Calculated properties

[r2SCAN+U] LiSn₂VO₆ in R3̄, no. 148: volume of the conventional unit cell (hexagonal axes) = 675.0 Å³, number of formula units Z = 6
[r²SCAN] potassium hexafluoroniobate (KNbF₆) in Fm3̄m, no. 225: volume of the unit cell (32 atoms) = 745.4 Å³
[PBEsol] La₂AsSe in Fmmm, no. 69: conventional cell volume (Z = 16) = 1787 Å³
[r²SCAN] ZrNiAs in Pnma, no. 62: conventional cell volume = 183.7 Å³, number of atoms in the cell = 12, volume per atom = 15.31 Å³
[HSE06] TiRhAuSn in F4̄3m, no. 216: unit cell volume = 269.1 Å³, number of formula units Z = 4
[SevenNet-0 (machine-learned potential)] Cs₂Li₂SeTe in P4mm, no. 99: unit cell volume = 196.5 Å³, number of atoms in the cell = 6, volume per atom = 32.75 Å³
[LDA] Al₇P₂As₃Sb₂ in R3m, no. 160: unit-cell volume (hexagonal axes) = 976.8 Å³, number of formula units Z = 3, volume per atom = 23.26 Å³
[r2SCAN+U] NiPtO₂(OH)₂ in Fdd2, no. 43: volume of the unit cell = 529.3 Å³, number of atoms in the cell = 64